Calculated properties

- Al4Ag8Sc (space group No. 139): r²SCAN electric field gradient V_zz at Sc 0.64 ×10²¹ V/m², (V_xx − V_yy)/V_zz at the Sc site 0.00, magnitude of C_Q(Sc) 3.39 MHz, max. NQR freq. (Sc) 0.726 MHz, electric field gradient V_zz at Al -0.82 ×10²¹ V/m², (V_xx − V_yy)/V_zz at the Al site 0.38
- SnPt3Rh4 (space group No. 12): r²SCAN electric field gradient V_zz at Sn -4.17 ×10²¹ V/m², (V_xx − V_yy)/V_zz at the Sn site 0.17
- C11H8ClN5O7 (space group P-1): r2SCAN+rVV10 electric field gradient V_zz at Cl 36.9 ×10²¹ V/m², (V_xx − V_yy)/V_zz at the Cl site 0.11, magnitude of C_Q(Cl) 72.9 MHz, max. NQR freq. (Cl) 36.5 MHz
- β-AlLi5O4: r²SCAN electric field gradient V_zz at Al 0.87 ×10²¹ V/m², (V_xx − V_yy)/V_zz at the Al site 0.63, magnitude of C_Q(Al) 3.09 MHz, max. NQR freq. (Al) 0.868 MHz
- Fe2AgKCl8 (space group No. 164): r2SCAN+U+rVV10 electric field gradient V_zz at Fe -1.86 ×10²¹ V/m², (V_xx − V_yy)/V_zz at the Fe site 0.01
- Pd3Sc2Si4 (space group No. 64): r²SCAN electric field gradient V_zz at Sc -2.54 ×10²¹ V/m², (V_xx − V_yy)/V_zz at the Sc site 0.83, magnitude of C_Q(Sc) 13.5 MHz, max. NQR freq. (Sc) 2.68 MHz
- AgZr3N (space group No. 63): r²SCAN electric field gradient V_zz at Ag 9.95 ×10²¹ V/m², (V_xx − V_yy)/V_zz at the Ag site 0.45, electric field gradient V_zz at N 0.51 ×10²¹ V/m², (V_xx − V_yy)/V_zz at the N site 0.02, magnitude of C_Q(N) 0.253 MHz, max. NQR freq. (N) 0.190 MHz
- C16H18Cl2N4 (space group No. 2): r2SCAN+rVV10 electric field gradient V_zz at Cl 34.1 ×10²¹ V/m², (V_xx − V_yy)/V_zz at the Cl site 0.16, magnitude of C_Q(Cl) 67.3 MHz, max. NQR freq. (Cl) 33.8 MHz